Computed values

Crystal  Space group  Theory  Result
PbSrSTe  R3m  PBEsol  elastic stiffness coefficient c13 34.84 GPa; elastic stiffness coefficient c33 66.75 GPa; elastic stiffness coefficient c44 37.11 GPa; νH 0.270; speed of sound (longitudinal, polycrystalline) 3.561 km s⁻¹; vt (polycrystal) 2.000 km s⁻¹
trigonal In₂GaAl₃N₆  P31m, no. 157  PBEsol  elastic stiffness coefficient c13 99.25 GPa; elastic stiffness coefficient c33 337.8 GPa; elastic stiffness coefficient c44 74.42 GPa; νH 0.286; Vickers hardness predicted by an empirical model 13.13 GPa; speed of sound (longitudinal, polycrystalline) 7.415 km s⁻¹
tetragonal MgGdPtGe₂  I-4m2, no. 119  r2SCAN  elastic stiffness coefficient c13 72.97 GPa; elastic stiffness coefficient c33 188.3 GPa; elastic stiffness coefficient c44 65.60 GPa; largest atomic spin magnetic moment 7.087 Bohr magnetons; νH 0.269; speed of sound (longitudinal, polycrystalline) 4.452 km s⁻¹